Computed values

Calculations on the (Zn(Ga) + C(O)) complex in beta-Ga₂O₃ with DFT-r2SCAN yield an E(3+/0) - E_VBM of 1.94 eV, an E(0/−) - E_VBM of 2.23 eV and an E(−/2−) - E_VBM of 3.04 eV.
With r2SCAN shifted to the HSE06 gap, we obtain for K2RhCl2F4 (I4/mmm) a refractive index at 589 nm (E ⊥ c) of 1.70 and a refractive index nc at 589 nm of 1.89.
Experimentally, BaTe (Fm-3m) has a formation enthalpy of -269.6 kJ/mol. Calculations on BaTe (Cmcm) with r2SCAN+rVV10 yield a formation energy per atom of -2.01 eV atom⁻¹.
Calculations on Cr₂S₃ (R3̄c, no. 167) with DFT-HSE06 yield a magnetization M of 1.20 μB per atom.